First-principles data

compound, symmetry, case, theory, result
SrAl₄ (001), "I4/mmm, No. 139", "terminated by Sr over Al and, on the other side, terminated by Al over 2 Al", r2SCAN, mean surface energy 1.12 J/m²; mean tensile surface stress averaged over directions 0.6 N/m
LaPt2Ge2, P21/c, "(100) surface, ending in La over Pt and, on the other side, ending in Ge over 2 Pt", r2SCAN, mean surface energy 1.31 J/m²; mean tensile surface stress averaged over directions 0.4 N/m
TlMnAs₃S₆ (11-20), "P31c, No. 159", "terminated by S over As, S, S (out of AsS), As and TlMnS and, on the other side, terminated by S over As (out of AsS) and S", r2SCAN, mean surface energy 0.14 J/m²; filled surface states above valence top 0.44 eV; mean tensile surface stress averaged over directions 0.1 N/m
NbMnGe, P-62m, "(10-10) surface, ending in half a plane of Mn over Ge and, on the other side, ending in half a plane of Mn over NbMnGe", r2SCAN, mean surface energy 2.04 J/m²; mean tensile surface stress averaged over directions 1.7 N/m